{"compound": "monoclinic ordered Mg0.5Cd0.5S", "space_group": "Cm", "method": "DFT (r2SCAN)", "energy above hull [meV/atom]": 17, "cohesive energy [eV/atom]": 3.40, "density [g/cm³]": 3.48}
{"compound": "amorphous Ti22Te78 oxide", "method": "r2SCAN+rVV10", "remark": "a learned potential made the glass", "density [g/cm³]": 5.29}
{"compound": "hexagonal SnAgTb", "space_group": "P63mc", "method": "DFT (r2SCAN)", "permittivity at 633 nm (ε1)": 11, "permittivity at 633 nm (ε2)": 34}
{"compound": "orthorhombic Li3FrCl4", "space_group": "Cmcm", "method": "DFT (r2SCAN)", "mean electron effective mass [m_e]": 0.44}